Calculated properties

## TaNb2AlB8 (P6/mmm, #191)
r2SCAN results
reflection dip wavelength λ_dip: 460 nm
reflectance at the local minimum of the reflection spectrum: 50 %

## Y3RuGa3Sn2 (P-62m)
r2SCAN results
reflection dip wavelength λ_dip: 630 nm
reflectance at the local minimum of the reflection spectrum: 46 %

## Sc3IrO (Cmcm, #63)
r2SCAN results
reflection dip wavelength λ_dip: 460 nm
reflectance at the local minimum of the reflection spectrum: 34 %

## LiThPdGe2 (I-4m2)
r2SCAN results
reflection dip wavelength λ_dip: 480 nm
reflectance at the local minimum of the reflection spectrum: 46 %

## LaMg9Zn2 (I41/amd, #141)
r2SCAN results
reflection dip wavelength λ_dip: 450 nm
reflectance at the local minimum of the reflection spectrum: 68 %

## CaLaIrGe2 (C2/m, #12)
r2SCAN results
reflection dip wavelength λ_dip: 570 nm
reflectance at the local minimum of the reflection spectrum: 40 %

## Ba2NiCu3Si2 (P3m1, #156)
r2SCAN results
reflection dip wavelength λ_dip: 430 nm
reflectance at the local minimum of the reflection spectrum: 29 %

## Mg6In5Ge (P2/m)
r2SCAN results
reflection dip wavelength λ_dip: 650 nm
reflectance at the local minimum of the reflection spectrum: 69 %

## TiTaSn (I4/mmm)
r2SCAN results
reflection dip wavelength λ_dip: 440 nm
reflectance at the local minimum of the reflection spectrum: 42 %

## Li6Mg3Tl (P21/m)
r2SCAN results
reflection dip wavelength λ_dip: 670 nm
reflectance at the local minimum of the reflection spectrum: 74 %

## Mg8CuAu2 (Immm, #71)
r2SCAN results
reflection dip wavelength λ_dip: 700 nm
reflectance at the local minimum of the reflection spectrum: 64 %

## Ti4WC5 (R-3m)
r2SCAN results
reflection dip wavelength λ_dip: 630 nm
reflectance at the local minimum of the reflection spectrum: 40 %

## TaNi3Se4 (P-43m, #215)
r2SCAN results
reflection dip wavelength λ_dip: 660 nm
reflectance at the local minimum of the reflection spectrum: 18 %

## CaRhSi3 (I4mm)
r2SCAN results
reflection dip wavelength λ_dip: 510 nm
reflectance at the local minimum of the reflection spectrum: 45 %

## ScZrNiIr (F-43m, #216)
r2SCAN results
reflection dip wavelength λ_dip: 450 nm
reflectance at the local minimum of the reflection spectrum: 36 %

## SrRuSi2 (P21/m, #11)
r2SCAN results
reflection dip wavelength λ_dip: 670 nm
reflectance at the local minimum of the reflection spectrum: 40 %